Simulation summary

Compound	Space group	Theory	Computed smallest direct gap [eV]
ordered Ga0.2Al0.8As	I-4m2	DFT-HSE06	2.159